Simulation summary

PBEsol gives CeB₃C₃ in R3m a conventional cell volume (hexagonal axes, Z = 3) of 197.6 Å³.
r²SCAN+D3(BJ)-ATM predicts that Cu₂In in Cmcm has a conventional cell volume (Z = 4) of 176.8 Å³.
r²SCAN+U gives RbCoMn2O6 in P-31m a unit cell volume of 140.8 Å³ and a number of formula units Z of 1.
MACE-MPA-0+D3(BJ) (machine-learned potential) predicts that HfTiO4 in P2/c (remark: doubtful: it relaxed to a cell whose proportions differ from the given one's by over 8%) has a unit cell volume of 126.0 Å³ and a number of atoms in the cell of 12.
r2SCAN gives MgCr2S4 in C2/m a volume of the unit cell of 248.9 Å³, a number of atoms in the cell of 14 and a volume per atom of 17.78 Å³.
PBE gives LaTaO₄ (lanthanum tantalate) in C2/c a cell volume V of 338.4 Å³ and a number of atoms in the cell of 24.
SevenNet-l3i5 (machine-learned potential) predicts that MgGaP in P4/nmm has a volume of the conventional unit cell of 116.1 Å³ and a number of atoms in the cell of 6.
HSE06 gives johannsenite (CaMnSi₂O₆) a unit cell volume of 466.8 Å³, a number of formula units Z of 4 and a volume per atom of 11.67 Å³.
PBE predicts that ordered ZnS₀.₈Se₀.₂ in R3m has a cell volume V (hexagonal axes, 30 atoms) of 639.7 Å³ and a volume per atom of 21.32 Å³.
HSE06 gives CdPbS₂ in C2/m a volume of the conventional unit cell (Z = 6) of 563.0 Å³.
r2SCAN predicts that NbIrCuAl in F4̄3m has a unit cell volume of 233.8 Å³, a number of atoms in the cell of 16 and a volume per atom of 14.61 Å³.
r²SCAN0 gives fluorite-type LuH2 in Fm-3m a cell volume V of 125.8 Å³ and a number of formula units Z of 4.